First-principles data

Q: What does r²SCAN+U give for MgCoCr4O8 (space group I-4m2) (at 600 K)?
A: The median MFP of heat-carrying phonons is 90 nm, the median vg of heat-carrying phonons is 4.2 km/s and the median lifetime of heat-carrying phonons is 18 ps.

Q: What does DFT (r2SCAN) give for Pt₂Rh₃V₃ (space group #71)?
A: The mean net atomic charge of V from Bader analysis is 1.15 e, the mean net atomic charge of Rh from Bader analysis is -0.73 e and the mean net atomic charge of Pt from Bader analysis is -0.64 e.

Task: estimate the DFT (r2SCAN) result for ZnCuBi₂Ba₂F₁₄ (space group #15).
Answer: electron DOS effective mass 14 m₀, 300 K effective density of conduction-band states NC 1.3e+21 cm⁻³, separation between the lowest conduction band and the next one of the same spin 0.00 eV, spin splitting between the conduction band edges 2.59 eV, mdh* 18 m₀ and effective DOS Nv (T = 300 K) 1.8e+21 cm⁻³

Task: estimate the r²SCAN+rVV10 result for SrSnBr4 (space group C2/m).
Answer: Vzz(Sr) 2.59 ×10²¹ V/m², Sr-site field-gradient asymmetry parameter 0.12, absolute value of the nuclear quadrupole coupling constant of strontium 19.1 MHz, highest Sr NQR frequency 3.18 MHz, Vzz(Sn) 2.64 ×10²¹ V/m² and Sn-site field-gradient asymmetry parameter 0.30

Q: What does r²SCAN+U+rVV10 give for TiCrIn₂F₈ (space group #2)?
A: The Vzz(In) is -5.50 ×10²¹ V/m², the In-site field-gradient asymmetry parameter is 0.31, the absolute value of the nuclear quadrupole coupling constant of indium is 103 MHz, the highest In NQR frequency is 17.0 MHz, the Vzz(Cr) is -2.33 ×10²¹ V/m² and the Cr-site field-gradient asymmetry parameter is 0.21.

Task: estimate the r²SCAN+D3(BJ) result for CuCNSe (space group #186) (cell parameters taken from CuCNS).
Answer: min. optical phonon freq. at Γ (imag. as negative) -33.60 cm⁻¹, ε∞ (isotropic average) 5.133, n∞ (orientational average) 2.266 and birefringence Δn (ne − no) 0.536

Task: estimate the hybrid DFT (HSE06) result for Ag on the Pd site in RhPdBaGe₂ (space group #119) (site fraction 1/5).
Answer: substitution energy E_sub 1.77 eV

Q: What does r²SCAN+SOC give for holes in the valence band of Bi₃SbTe₆ (space group #11) (remark: The undoped crystal's own electrons and holes change the coefficient by 10 μV/K or more up to 10¹⁹ per cm³ at 600 K and up to 10²⁰ at 900 K, and the second set's often at heavier doping and lower temperature too. Those values, of which some even have their sign reversed, hang on the gap, and on giving electrons and holes the same relaxation time. r2SCAN usually makes a gap too narrow. HSE06 gives these bands a gap of 0.48 eV)?
A: The Seebeck coefficient (1e+18 cm⁻³ doping, 300 K) is 527 μV K⁻¹, the Seebeck coefficient (1e+19 cm⁻³ doping, 300 K) is 332 μV K⁻¹ and the Seebeck coefficient (1e+20 cm⁻³ doping, 300 K) is 149 μV K⁻¹.

Task: estimate the DFT (r2SCAN) result for the Mössbauer hyperfine parameters of 193Ir in Ga₃IrLa₈ (space group #186).
Answer: iridium isomer shift referenced to metallic iridium 2.76 mm/s

Q: What does DFT (PBEsol) give for In₂La (space group #227)?
A: The DOS near EF (about ±0.2 eV) is 0.618 states/eV per atom, the direction-averaged Drude plasma frequency is 3.058 eV and the orientationally averaged ρλ figure of merit is 20.24 10⁻¹⁶ Ω m².

Task: estimate the r²SCAN+rVV10 result for Th₃Sb₄ (space group #220) (T/K = 300).
Answer: median MFP of heat-carrying phonons 33 nm, median vg of heat-carrying phonons 1.8 km/s and median lifetime of heat-carrying phonons 18 ps

Task: estimate the r²SCAN+U result for MgV4O8F4 (space group P1).
Answer: electron DOS effective mass 6.0 m₀, 300 K effective density of conduction-band states NC 3.7e+20 cm⁻³, separation between the lowest conduction band and the next one of the same spin 0.28 eV, effective mass (holes) 14 m₀, mdh* 11 m₀ and effective DOS Nv (T = 300 K) 9.1e+20 cm⁻³